Calculated properties

Calculations on nitrogen substituting for sulfur (N(S)) in AgLaSrSe₂S in Cmcm, No. 63 with hybrid DFT (HSE06) (remark: further charges may be stable) yield a (1−/0) CTL above the VBM of 0.31 eV and a (1−/0) CTL below the CBM of 2.01 eV.
Calculations on ScPd3 on 4H-SiC(000-1) with DFT (r2SCAN) yield an interfacial energy σ of 1.42 J m⁻².
With DFT (r2SCAN), we obtain for Sc2Ir5GaB2 in P4/mbm a mean Bader charge on scandium atoms of 1.68 e, a mean Bader charge on iridium atoms of -0.84 e, a mean Bader charge on gallium atoms of 0.68 e and a mean Bader charge on boron atoms of 0.08 e.
With hybrid DFT (HSE06), we obtain for orthorhombic ZnSiN2 in Pna21 a theoretical minimum direct band gap of 5.16 eV, a ρ of 4.90 g/cm3 and a decomposition energy ΔE_d (compound minus competing phases) of -184 meV/atom.
Calculations on Rh₆Fe₅Mn in Cmmm, No. 65 with DFT (r2SCAN) yield an occupation n_3d per Mn atom of 5.5, a mean energy of the filled manganese 3d states measured from the Fermi level of -2.83 eV, an occupation n_3d per Fe atom of 6.4, a mean energy of the filled iron 3d states measured from the Fermi level of -4.15 eV, an occupation n_4d per Rh atom of 8.4 and a mean energy of the filled rhodium 4d states measured from the Fermi level of -3.23 eV.
Calculations on Lu₂CN₂O₂ in P6₃/mmc, No. 194 (in the unit cell of In₂CN₂O₂) with DFT (r2SCAN) yield an elastic stiffness constant C13 of 120.3 GPa, an elastic stiffness constant C33 of 297.0 GPa, an elastic stiffness constant C44 of 9.10 GPa and a VRH Poisson's ratio of 0.415.
Calculations on RhMg in C2/m, No. 12 with DFT (r2SCAN) yield a plasma energy of 4.54 eV, a Fermi velocity v_F (rms) of 6.05 ×10⁵ m/s, an electrical resistivity times electron MFP of 15.5 ×10⁻¹⁶ Ω m², a lowest plasma frequency ω_p of 3.44 eV, a ħω_p (max) of 5.50 eV and a resistivity–mean free path product along the best axis of 10.4 ×10⁻¹⁶ Ω m².
Calculations on CoAg2Ni6Cu6 in Fmm2 with PBEsol+DMFT yield a largest local d moment surviving at long times in the paramagnet of 1.563 Bohr magnetons and a largest unscreened (instantaneous) d-shell local moment of 1.820 Bohr magnetons.
With r2SCAN with HSE06 band edges, we obtain for the beryllium vacancy (V(Be)) in BeCdS₂ in I4̄2d, No. 122 an emission bandwidth at 300 K for electron capture by a center of charge -1 of 0.40 eV.
Calculations on NiBa₃O₄ in R3̄c, No. 167 ((0001)-plane biaxial strain: +0.5%) with vdW-DF yield a magnetic moment of 0.25 μ_B/atom.
Calculations on CrZrSnO6 in P42nm with r2SCAN+U yield an AFM–PM transition temperature T_N of 9.2 K, a mean-field ordering temperature of 12 K, a Θ_CW of 4.2 K, a magnon bandwidth of 4.2 meV and a maximum magnon velocity of 0.85 km/s.
With PBEsol+D3(BJ), we obtain for B4 magnesium selenide ((0001)-plane biaxial strain: +1%) a lowest optical-branch frequency at the BZ center (negative for an imaginary mode) of 53.14 cm⁻¹, an average high-frequency dielectric constant of 4.736, an isotropically averaged refractive index n(λ → ∞) of 2.176 and a n_e − n_o of 0.038. Experimentally, unstrained MgSe (phase not stated) has a refractive index of 2.42 (at 589 nm). Experimentally, unstrained MgSe (rock-salt, Fm-3m) has an electronic permittivity of 5.95.